Crystal	Theory	Remark	Result
sample of MoS2 with 10^19.3 P and 10^16.6 O dopant atoms per cubic centimeter that was grown at 1100 °C (anion share 0.55, hydrogen pressure 10^−4 bar) before annealing at 600 °C	our DFT code (r²SCAN)	hydrogen from H2 or its compound with the anion, whichever gives it the lower chemical potential; an upper limit	log10 of the compensating charge per cm³ 12
SnO, doped with 10^18.85 cm⁻³ Na, grown at 295 °C with anion share 1 and 10^−2.5 bar of hydrogen, annealed at 275 °C	our DFT code (r²SCAN)	hydrogen from H2 or its compound with the anion, whichever gives it the lower chemical potential; an upper limit	log10 of the compensating charge per cm³ 12
mercury-doped GaAs with a dopant concentration of 10^16.87 cm⁻³, annealed at 500 °C after growth at 930 °C, an anion share of 0 and a hydrogen partial pressure of 10^−2 bar	VASP (PBEsol)	-	log10 of the compensating charge per cm³ 13.51; supersaturation -0.273 eV
Cu2O:N (N_N = 10^15 cm⁻³, T_growth = 600 °C, anion share = 1)	HSE06 defect energies with PBEsol corrections	an upper limit	log10 of the compensating charge per cm³ 12
Ge, doped with 10^19.3 cm⁻³ Ga, grown at 900 °C	VASP (PBEsol with hybrid band edges)	an upper limit	log10 of the compensating charge per cm³ 12